Simulation summary

At the r²SCAN+U level, Mn2V3O8 (R-3) shows a cell volume (hexagonal axes) of 446.9 Å³ and a number of atoms in the cell of 39.